Compound, Symmetry, System, Theory, Remark, Result
FeGa3Ge2Sc3, P-62m, under biaxial strain of +1% in the (10-10) plane, SevenNet-l3i5 (machine-learned potential), -, volume 17.3 Å³/atom
Ca2O8Zr3, C2/m, "Zr-site vacancy, at (0, 0, 0), Wyckoff 2a", r2SCAN with HSE06 band edges, -, zero phonon line (electron capture at charge -3) 3.01 eV; relaxation energy (electron capture at charge -3) 1.35 eV; mean phonon energy (electron capture at charge -3) 51 meV; lower bound on the Huang Rhys factor (electron capture at charge -3) 26.3; classical barrier to nonradiative capture (electron capture at charge -3) 0.51 eV; emission peak if radiative (electron capture at charge -3) 1.66 eV
As2HfNbSi2, P4mm, -, r2SCAN, -, quadrupole coupling size (Nb) 31.5 MHz; highest NQR line (Nb) 5.25 MHz; field gradient Vzz (Si) -4.80 ×10²¹ V/m²; field gradient's asymmetry (Si) 0.03
Ba2I2MgS2(100) surface, I4/mmm, d_slab = 12.4 Å, r2SCAN+rVV10+SOC, doubtful: it includes the strain energy of another functional's geometry, surface energy 0.57 J/m2
Ti4O3N2, Pmmn, -, r2SCAN, -, net magnetic moment 0.00 μB/atom
CSbTi6, R-3, -, r2SCAN, -, elastic constant (C15) -4.3 GPa
InNi4Zn3, R-3m, -, r2SCAN, -, field gradient Vzz (In) -1.14 ×10²¹ V/m²; field gradient's asymmetry (In) 0.00; quadrupole coupling size (In) 21.4 MHz; highest NQR line (In) 3.56 MHz
Ir3Y2Zr, P-3m1, -, r2SCAN, -, wavelength (dip in reflectance) 400 nm; reflectance (dip in reflectance) 36 %
PSn, P4/mmm, -, r2SCAN, -, mean interband ε2 from 800 to 2500 nm 12
3R graphite (C), -, P = 4 GPa, r2SCAN+rVV10, -, lowest optical phonon at the zone centre (negative if imaginary) 871.5 cm⁻¹
F2Sr2Te2Zn, P-4m2, "+3.6% biaxial strain in (100), no Poisson relaxation", SevenNet-0+D3(BJ) (machine-learned potential), -, "energy relative to the unstrained cell 17.41 meV/atom; mean in-plane stress, positive in tension 3.142 GPa"
Rh3Y2Zn, P63/mmc, -, r2SCAN, -, states at the Fermi level per eV per atom of its element (Y 4d) 0.84; states at the Fermi level per eV per atom of its element (Rh 4d) 0.68; states at the Fermi level per eV per atom of its element (Zn 3d) 0.030
amorphous Si57Al38B5 oxide, -, -, r2SCAN+rVV10, a learned potential made the glass, electronic dielectric constant 2.30; static dielectric constant 4.79
CdAlSbTe, R3m, (0001) surface, r2SCAN, -, surface energy 0.17 J/m2
MgZnO2, P3m1, +3% uniaxial strain along [11-20], PET-OMAD-S (machine-learned potential), -, volume 11.9 Å³/atom
NiPt2V, I4/mmm, -, r2SCAN, -, "electrons per atom (filled shells, V 3d) 3.8; band centre from the Fermi level (filled shells, V 3d) -2.38 eV; electrons per atom (filled shells, Ni 3d) 8.8; band centre from the Fermi level (filled shells, Ni 3d) -1.64 eV; electrons per atom (filled shells, Pt 5d) 8.9; band centre from the Fermi level (filled shells, Pt 5d) -4.18 eV"
Li7O6Ta, R3, at T = 300 K, r2SCAN, -, lattice thermal conductivity 3.8 W/(m K); isotopically pure lattice thermal conductivity 3.8 W/(m K); lattice thermal conductivity in 100 nm grains 2.9 W/(m K); lattice thermal diffusivity 1.2 mm²/s; isochoric heat capacity 3.24 MJ/(m³ K); heat capacity weighted anharmonic linewidth percent of frequency 4.4
As4BeCdSn2, I-4, "substitutional C impurity at the As site, under the most favorable growth conditions for the defect", r2SCAN+rVV10 with HSE06 band edges, -, formation energy with Fermi level at valence band top (charge 0) 2.85 eV; formation energy with Fermi level at valence band top (charge -1) 2.87 eV
AgBaBi2, P4/nmm, -, r2SCAN+rVV10, -, field gradient Vzz (Ag) 1.38 ×10²¹ V/m²; field gradient's asymmetry (Ag) 0.00
Ge2HfMn2, I4/mmm, -, r2SCAN, -, "sizes of spin moments (with spin-orbit coupling, Mn) 2.62 μB; net spin moment (with spin-orbit coupling) 4.94 μB per formula unit"
Be2F5Tl, C2/c, n-type carriers, r2SCAN+SOC, -, Seebeck coefficient at 600 K (doping 1e+18 per cm³) -564 μV/K; Seebeck coefficient at 600 K (doping 1e+19 per cm³) -366 μV/K; Seebeck coefficient at 600 K (doping 1e+20 per cm³) -179 μV/K
Ca3Cl10Cs4, I4/mmm, -, r2SCAN+SOC, -, valence spin splitting 0.00 meV; valence spin splitting coefficient α 0.00 eV Å; conduction spin splitting 0.00 meV; conduction spin splitting coefficient α 0.00 eV Å
pyrite-type Bi2Pt, Pa-3, -, HSE06+SOC, -, undoped Seebeck coefficient with scattering by density of states (300 K) -9 μV/K; undoped Seebeck coefficient with scattering by density of states (600 K) -19 μV/K; undoped Seebeck coefficient with scattering by density of states (900 K) -23 μV/K
Ga2La5Sn5, C2/m, Sn-119 Moessbauer spectrometry, r2SCAN, -, mean isomer shift against CaSnO3 or SnO2 1.99 mm/s
MoO12Y6, R-3, -, r2SCAN, -, volume 13.5 Å³/atom
delafossite LaCuO2, R-3m, "Cu vacancy, in the growth that favours it most", r2SCAN with HSE06 band edges, further charges may be stable, formation energy with Fermi level in mid gap 0.79 eV
NaAgPuBr6, P-31c, -, r2SCAN+rVV10, -, energy above hull 10 meV/atom; cohesive energy 3.25 eV/atom; density 5.23 g/cm³; formation energy with spin-orbit coupling -1.379 eV/atom
Cd2Mg5O7, R3m, -, MACE-MPA-0 (machine-learned potential), -, shear modulus (Hill average) 32.11 GPa; Young's modulus (Hill average) 86.71 GPa; elastic constant C11 150.0 GPa; elastic constant C12 64.59 GPa; elastic constant C13 60.00 GPa; elastic constant C33 205.7 GPa
Ag2GeS2Te, Imm2, -, HSE06+SOC, -, undoped Seebeck coefficient with scattering by density of states (600 K) -713 μV/K; undoped Seebeck coefficient with scattering by density of states (900 K) -459 μV/K
hexagonal Ti2InN(0001)/rhombohedral RbLaSe2(0001), -, -, r2SCAN+rVV10, this method failed a lab check: work of separation, work of separation 0.273 J/m²
Rh2S3Sn, P-3m1, -, r2SCAN, -, states at the Fermi level 0.16 per eV per atom
AgPt4Zn5, P4/mmm, -, PBEsol, -, formation energy -0.47 eV/atom